When LaMg4Rh(100) [#51] (terminated by Mg over Mg and LaMgRh) is calculated with DFT (r2SCAN), the work function Φ is 3.22 eV.